Simulation summary

Crystal; Symmetry; Case; Functional; Remark; Result; observed
Nb2Ni2GeSi; P4mm; Mo substituting for Nb (next to 4 Ge, 4 Nb, 4 Ni and 1 Si), 1 in 8; r²SCAN+SOC; -; density of states N(E) averaged over approximately E_F ± 0.4 eV 0.654 states/eV per atom; -
VIr3; Pm-3m, #221; -; PBEsol+DMFT; -; "largest long-lived d-shell local moment in the paramagnetic state 0.125 Bohr magnetons; largest instantaneous d-shell moment m_inst 1.817 Bohr magnetons; quasiparticle mass enhancement factor m*/m_b 1.092"; -
CaS(100) deposited on PbZrO3(001); -; -; r²SCAN+rVV10 with HSE06 band edges; -; "barrier height for holes going from CaS to PbZrO3 0.609 eV; barrier height for electrons going from PbZrO3 to CaS 0.471 eV"; -
C17H21BrO; P21, #4; -; r²SCAN+rVV10; -; effective mass of electrons 3.20 m_0; -
PoO2; Fm-3m, #225; -; HSE; -; calculated minimum vertical gap between the valence and conduction bands 4.19 eV; -
BaSbSe2F; P-1, #2; -; r²SCAN+rVV10 shifted to the HSE06 gap; -; "refractive index in the long-wavelength limit 2.54; electronic dielectric constant 6.47; real part of the complex refractive index at 589 nm 2.99; long-wavelength birefringence 0.326; optical birefringence at 589 nm 0.614; optical absorption edge at 1 μm⁻¹ (direct transitions only) 2.16 eV"; -
YHfZr2; Cmmm; -; GGA-PBEsol; -; softest optical mode frequency at q = 0 (negative if unstable) 22.87 cm⁻¹; -
YMnPaO6; P312, #149; -; r²SCAN+U; -; "E_above_hull 192 meV atom⁻¹; calculated density 6.79 g/cc; ΔH_f (incl. SOC) -3.179 eV/atom"; -
AgBiIn4S8; R3m, #160; -; r²SCAN; -; "vibrational frequency with the highest IR intensity 200 cm⁻¹; integrated IR intensity (strongest peak) 2567 km/mol; summed IR intensity ΣI_IR 6159 km/mol; wavenumber of the highest-lying longitudinal polar phonon 342 cm⁻¹"; -
YHfIrO6; P-31c, #163; -; r²SCAN; -; "ratio of bulk modulus to shear modulus 2.41; longitudinal sound velocity 5.62 km s⁻¹; transverse acoustic velocity 2.91 km s⁻¹; Debye velocity 3.26 km s⁻¹; θ_D 413 K; theoretical minimum κ_L 1.2 W/m·K"; -
AgCrSe2; R3m, #160; -; r²SCAN; -; "electron effective mass for density of states calculations 1.7 m_0; effective density of states in the conduction band at 300 K 5.6e+19 cm⁻³; energy separation to the next conduction band of the same spin 0.81 eV; hole effective mass 0.99 m_0; valence band DOS mass 1.4 m_0; effective density of states for holes at T = 300 K 4.3e+19 cm⁻³"; -
CsAgFe2I8; P-3; -; r²SCAN+U+rVV10; -; effective mass of electrons 9.60 m_0; -
Zr6C2N; P42/mnm; (100) surface, 10.8 Å film; HSE; -; calculated band gap 0.00 eV; -
Ta6GaAl; R-3, #148; -; r²SCAN; -; "plasma frequency ω_p 4.25 eV; square root of the mean-square Fermi velocity 3.44 ×10⁵ m/s; ρ·λ 9.94 ×10⁻¹⁶ Ω m²; smallest intraband plasma frequency 4.24 eV; maximum plasma frequency 4.25 eV; resistivity–mean free path product along the best axis 9.86 ×10⁻¹⁶ Ω m²"; -
InSe2; C2/m; (11-2) surface, ending in 2 Se over In, from the bulk band edges; HSE; -; surface electron affinity (EA) 5.12 eV; -
CrMn2Ni9; P4/mmm, #123; -; r²SCAN; -; "real relative permittivity (n² − k²) at 633 nm 10; ε″(633 nm) 30"; -
Cu2GeO3; Imm2, #44; -; r²SCAN with spin–orbit coupling; The undoped crystal's own electrons and holes change the coefficient by 10 μV/K or more up to 10²⁰ per cm³ at 300 K, up to 10²¹ at 600 K and up to 10²¹ at 900 K, and the second set's often at heavier doping and lower temperature too. Those values, of which some even have their sign reversed, hang on the gap, and on giving electrons and holes the same relaxation time. r2SCAN can close a real gap. HSE06 gives these bands a gap of 1.30 eV; "ratio of electrical conductivity to relaxation time at 300 K without doping 1.5 ×10¹⁸ per Ω m s; ratio of electrical conductivity to relaxation time at 600 K without doping 4.1 ×10¹⁸ per Ω m s; ratio of electrical conductivity to relaxation time at 900 K without doping 7.6 ×10¹⁸ per Ω m s"; -
ZrV2Te4; C2/m, #12; -; HSE; -; magnetization M 0.00 μB per atom; -
Sr2Sb2O2Se3; C2/m, #12; -; HSE; -; "threshold energy for strong absorption (10 per micrometer) 1.853 eV; reflectance at 589 nm 39.66 %; real part of the complex refractive index at 589 nm 4.191; Im(ñ) at 589 nm 0.914; real part of the complex refractive index at 193 nm 1.815; Im(ñ) at 193 nm 1.304"; -
Ru(0001) in contact with BaWO4(101); -; -; r²SCAN+rVV10 with HSE06 band edges; -; n-type barrier height 1.95 eV; -
Ga3AlN4; P-43m, #215; -; r²SCAN; -; "electron-phonon contribution to the band gap temperature coefficient at 300 K (fixed lattice) -0.31 meV/K; electron-phonon zero-point renormalization of the band gap (fixed lattice) -230 meV; fixed-lattice el-ph ΔE_g(300 K) including ZPR -279 meV"; -
r-BN; R3m; -; r²SCAN+rVV10; -; "E_above_hull 0.0 meV atom⁻¹; cohesive energy per atom 6.96 eV/atom; calculated density 2.34 g/cc"; "density = 2.25 g/cm³ (rhombohedral); BN (zincblende, F-43m): cohesive energy = 6.7 eV per atom"
SrAu5Al2; Immm; -; r²SCAN; -; formation energy from the elements -0.51 eV/atom; -
NiRh4ZnGa2; P4/mmm, #123; -; r²SCAN; -; "ρλ figure of merit along the worst transport axis 20.1 ×10⁻¹⁶ Ω m²; degree of transport spin polarisation 45 %"; -
Ca2Au2GaAl3; Cm, #8; -; r²SCAN; -; Fermi-level DOS including spin-orbit effects 0.29 per eV per atom; -
Y2Co4SiGe; C2/m, #12; superlattice with a 2 + 2 repeat; GGA-PBEsol; -; formation energy from the elements -0.58 eV/atom; -
CaMg6Ga2; P4/mmm, #123; -; r²SCAN; metallic, and in good metals electrons carry most of the heat; "ratio of bulk modulus to shear modulus 1.67; longitudinal sound velocity 5.42 km s⁻¹; transverse acoustic velocity 3.13 km s⁻¹; Debye velocity 3.47 km s⁻¹; θ_D 365 K; theoretical minimum κ_L 0.81 W/m·K"; -
Zr4WCr; P4/mmm; -; r²SCAN; -; mean atomic volume 20.3 Å3/atom; -
In2Ga2N3As; Cm, #8; -; r²SCAN; -; formation energy from the elements -0.11 eV/atom; -
melt-quenched amorphous Al0.5Y0.28Sc0.13La0.09O1.5; -; -; r²SCAN+rVV10; a learned potential made the glass; "c_v (harmonic, 100 K) 0.206 J/g·K; c_v (harmonic, 150 K) 0.326 J/g·K; c_v (harmonic, 200 K) 0.424 J/g·K; c_v (harmonic, 250 K) 0.499 J/g·K; c_v (harmonic, 300 K) 0.555 J/g·K; c_v (harmonic, 400 K) 0.630 J/g·K"; -
C2H4O2SSe; Pc, #7; -; HSE06+D3; -; effective mass of electrons 1.08 m_0; -
Cs2Ba3Ag18; R-3m, #166; -; r²SCAN+rVV10; -; "shear modulus 11 GPa; Young modulus 29 GPa"; -